Calculated properties

Sc3TaNb2C6 [C2/m]
functional: r2SCAN meta-GGA
imaginary part of the interband dielectric function at 3 eV: 9.3
imaginary part of the interband dielectric function at 5 eV: 10

NaAc5S8 [I-4]
functional: r2SCAN meta-GGA
r2SCAN band gap without spin-orbit coupling: 2.65 eV

Ti3SnB [Pm-3m]
functional: r2SCAN meta-GGA
abs. cross section per particle volume (small sphere in water, 400–700 nm): 10 μm²/μm³
abs. cross section per particle volume (small sphere in water, 700–1350 nm): 4.6 μm²/μm³

La5Ag4 [C2/m]
functional: r2SCAN meta-GGA
elastic modulus c44: 20.9 GPa
elastic modulus c55: 13.3 GPa
elastic modulus c66: 14.0 GPa
elastic modulus c15: -1.3 GPa
elastic modulus c25: -2.0 GPa
elastic modulus c35: -5.0 GPa

Rb3TlAs2 [Ibam]
functional: r²SCAN+rVV10
theoretical direct band gap: 0.59 eV
theoretical E_gap with SO coupling: 0.53 eV

TaCu2Al [P4/mmm], (110) surface, 4.0 Å film
functional: DFT (PBEsol)
surface formation energy: 1.90 J/m^2

CaUP2 [R-3m]
functional: r2SCAN meta-GGA
resistivity × MFP, worst axis: 73.7 ×10⁻¹⁶ Ω m²

C28H28CoN2O6 [P-1]
functional: r²SCAN+rVV10
main component Vzz of the EFG tensor at N: -7.54 ×10²¹ V/m²
asymmetry parameter of the electric field gradient at N: 0.10
absolute value of eQV_zz/h at the nitrogen nucleus: 3.73 MHz
highest ν_NQR(N): 2.89 MHz
main component Vzz of the EFG tensor at Co: -11.6 ×10²¹ V/m²
asymmetry parameter of the electric field gradient at Co: 0.75

PbSnTeO6 [P-31c]
functional: r2SCAN meta-GGA
basal-plane hole effective mass: 0.90 m_e
mh* (∥ c): 0.53 m_e

NaSrAlH6 [F-43m]
functional: DFT (PBEsol)
reciprocal of the direction-averaged inverse hole effective mass: 0.553 m_e
G_VRH: 26.35 GPa
Hill-averaged Young's modulus: 63.86 GPa
elastic stiffness c11: 70.72 GPa
elastic stiffness c12: 20.00 GPa

orthorhombic Zr3AlN (021)/monoclinic HfS3 (001) stack
functional: r²SCAN+rVV10 with HSE06 band edges
remark: this method failed a lab check: a barrier's change between two metals on one substrate
electron barrier height: 0.01 eV
hole barrier height: 1.93 eV

warwickite-type CoFeO(BO3)
functional: r²SCAN+U
bulk elastic modulus: 167 GPa

K3NbSe4 [Pnma], H_{i}
functional: r²SCAN+rVV10 with HSE06 band edges
ε(+1/−1) − Ev: 1.58 eV
Ec − ε(+1/−1): 1.08 eV

BaInGa [P-6m2]
functional: r2SCAN meta-GGA
ωp: 3.02 eV
Fermi velocity vF (rms): 4.69 ×10⁵ m/s
ρ0λ product: 28.4 ×10⁻¹⁶ Ω m²
smallest principal plasma frequency: 1.75 eV
largest principal plasma frequency: 3.49 eV
product of resistivity and electron mean free path along the most favourable axis: 22.1 ×10⁻¹⁶ Ω m²

C2H6MnO6P2 [P-1]
functional: r²SCAN+rVV10
saturation magnetization: 0.36 T

Ta3C2 [R-3m], (01-18) surface
functional: r2SCAN meta-GGA
workfunction: 3.57 eV